## Mg4ZnCdSe6 in C2/m
DFT-HSE06 results
wavenumber of the lowest-lying optical phonon at the Brillouin zone centre (negative if imaginary): 39.32 cm-1

## CaPdIn5 in P4/mmm, neutral In vacancy, In-rich
DFT-r2SCAN results
formation enthalpy: 0.8 eV

## SnO2(100)/rhombohedral BaTiO3(11-20) junction
r²SCAN+rVV10 with HSE06 band edges results
barrier height for holes going from SnO2 to BaTiO3: -0.408 eV
barrier height for electrons going from BaTiO3 to SnO2: -1.22 eV

## PbSnO3/LaxBi1−xScO3 (x = 0.5) heterostructure, coherently strained to (001)-oriented La0.5Bi0.5ScO3
a dielectric-dependent hybrid + SOC results
barrier height for holes going from PbSnO3 to La0.5Bi0.5ScO3: -0.114 eV
calculated band gap of PbSnO3: 3.020 eV
calculated band gap of La0.5Bi0.5ScO3: 3.841 eV

## YInO3 in P63cm, (11-20) surface
r²SCAN+rVV10 results
γ_surf: 1.2 J/m²

## CuAuSe2 in C2/m
r²SCAN+rVV10 results
NN Cu–Se separation: 2.36 angstrom
NN Au–Se separation: 2.44 angstrom

## aluminium vanadate in C2/m, O self-interstitial
r²SCAN with HSE06 band edges results
emission linewidth at room temperature for electron capture by the +1 charge state: 0.76 eV

## Fr8ZrTiTe8 in Amm2
DFT-PBEsol results
mean atomic volume: 50 Å³ per atom

## MgRu2O6 in P-31m, 600 K
DFT-r2SCAN results
median mean free path of heat-carrying phonons: 7.1 nm
median group speed of heat-conducting phonon modes: 2.9 km s⁻¹
median lifetime of the phonons responsible for heat conduction: 2.3 ps

## SrF2(110)/RbErS2(10-14) interface, lattice match 2
r²SCAN+rVV10 results
interface separation energy: 0.778 J/m²
smallest cross-interface atomic separation: 2.28 angstrom
interface dipole potential: -1.16 eV

## Ag2In2STe3 in C2, O-on-S substitution, 1/4 substitution
r²SCAN+rVV10 results
calculated largest energy gap near the Fermi level: 0.424 eV
calculated occupied-unoccupied gap: 0.424 eV

## Sb2TeS2 in C2/m
r²SCAN+rVV10 and r²SCAN results
frequency of the strongest IR mode: 156 cm-1
intensity of the strongest infrared line: 822 km/mol
total IR intensity: 3181 km/mol
frequency of the highest polar LO mode: 321 cm-1

## KCaNiCl6 in C2
DFT-HSE06 results
calculated E_g^dir: 1.60 eV

## silicon
DFT-r2SCAN results
heat of formation: 0.0 eV per atom

## Ca3NiP2 in Pnma
DFT-r2SCAN results
heat of formation: -1.1 eV per atom

## cadmium arsenate in P2_1/c, In-on-Cd substitution, 4e position (0.05, 0.12, 0.16), grown under conditions most conducive to this defect
r²SCAN with HSE06 band edges results
E_form (E_F at midgap): -0.73 eV

## LaRh3Si2 in P6/mmm, hole transport
r²SCAN + SOC results
remark: The undoped crystal's own electrons and holes change the coefficient by 10 μV/K or more up to 10²¹ per cm³ at 300 K, up to 10²¹ at 600 K and up to 10²¹ at 900 K, and the second set's often at heavier doping and lower temperature too. Those values, of which some even have their sign reversed, hang on the overlap, and on giving electrons and holes the same relaxation time
Seebeck coefficient at 900 K and a carrier concentration of 1e+18 cm⁻³: -2 uV/K
Seebeck coefficient at 900 K and a carrier concentration of 1e+19 cm⁻³: -2 uV/K
Seebeck coefficient at 900 K and a carrier concentration of 1e+20 cm⁻³: -2 uV/K
Seebeck coefficient at 900 K and a carrier concentration of 1e+21 cm⁻³: -1 uV/K

## Na6MnS4 in P6_3mc
r²SCAN and HSE06 results
static dielectric constant ε_0: 8

## CsH3P2O7·H2O in P-1
DFT-r2SCAN results
E above hull: 20 meV atom⁻¹
cohesive energy of the solid: 4.40 eV per atom
mass density: 2.77 g/cm³

## La2MgIn3 in Fmmm
DFT-r2SCAN results
PDOS(E_F) of lanthanum 5d orbitals per eV per atom of La: 1.14
PDOS(E_F) of lanthanum 4f orbitals per eV per atom of La: 0.072
PDOS(E_F) of indium 5s orbitals per eV per atom of In: 0.014
PDOS(E_F) of indium 5p orbitals per eV per atom of In: 0.30

## Bi2PdO5 in Pnma
DFT-r2SCAN results
CBM effective mass: 0.47 m_e

## BaRu4Sn6 in I-42m, Mössbauer signal from 119Sn nuclei
DFT-r2SCAN results
⟨δ⟩ relative to CaSnO3 or SnO2: 1.98 mm/s

## TiNbMo2 in Fm-3m
DFT-r2SCAN results
3d-projected electron count per Ti site in the occupied bands: 2.8
centroid of the occupied Ti 3d PDOS (E_F = 0): -1.41 eV
4d-projected electron count per Nb site in the occupied bands: 4.2
centroid of the occupied Nb 4d PDOS (E_F = 0): -2.02 eV
4d-projected electron count per Mo site in the occupied bands: 5.3
centroid of the occupied Mo 4d PDOS (E_F = 0): -1.80 eV

## Pb2EuI6 in R-3m
r²SCAN+rVV10 results
single-crystal elastic constant C11: 27.1 GPa
single-crystal elastic constant C12: 9.2 GPa
single-crystal elastic constant C13: 8.9 GPa
single-crystal elastic constant C33: 18.5 GPa
single-crystal elastic constant C44: 6.1 GPa
single-crystal elastic constant C14: -2.2 GPa

## V2GaC(0001)/Ge(111) interface
r²SCAN+rVV10 results
smallest cross-interface atomic separation: 2.48 angstrom
interface dipole potential: -0.02 eV

## SrCuSb in P4/nmm
DFT-r2SCAN results
remark: doubtful: differences from other cells or methods may come from unequal k-meshes, smearings or other settings; without LO-TO splitting
top zone-centre optical mode: 143 cm-1

## RuRhPd in P4/nmm
DFT-r2SCAN results
single-crystal elastic constant C11: 491 GPa
single-crystal elastic constant C12: 116 GPa
single-crystal elastic constant C13: 179 GPa
single-crystal elastic constant C33: 367 GPa
single-crystal elastic constant C44: 132 GPa
single-crystal elastic constant C66: 98.2 GPa

## ScCoRu2C in P4/mmm
DFT-r2SCAN results
CIELAB lightness L*: 77
CIELAB a*: -2
CIELAB b* (+ yellow, − blue): 2
CIELAB chroma C*: 2

## Zr5Ge3 in P6_3/mcm
DFT-r2SCAN results
plasma frequency ω_p: 2.8 eV
RMS Fermi speed: 0.39 ×10⁶ m/s
logarithmic moment ω_ln of the Eliashberg function: 18 meV
coupling-weighted RMS phonon energy: 20 meV
electron-phonon coupling constant λ times mean square phonon energy: 110 meV²
phonon energy at which the cumulative electron-phonon coupling λ(ω) reaches half its total: 17 meV

## Ti2N2BrCl in Pmm2
r²SCAN+rVV10 results
hole DOS effective mass: 1.2 m_e
N_v at room temperature: 3.2e+19 cm⁻³
E(VB) − E(VB−1): 0.29 eV

## arsenopyrite iron arsenic sulfide, Br-on-S substitution
r²SCAN with HSE06 band edges results
E(0/+1) - E_VBM: 0.72 eV
E_CBM - E(0/+1): 0.56 eV
E(−1/0) - E_VBM: 1.25 eV
E_CBM - E(−1/0): 0.03 eV

## Mg19C3N7S2I in P6_3/mmc
DFT-r2SCAN results
calculated energy gap: 1.2 eV